| Formula | Space group | Functional | Result |
|---|---|---|---|
| trigonal Ca1 Sn2 Te3 | No. 164 | r2SCAN | hole mass (harmonic mean over directions) 0.128 m_e |
| Zn (0001) bonded to zinc blende-type BN (110) | - | r2SCAN+rVV10 with HSE06 band edges | electron barrier 1.82 eV |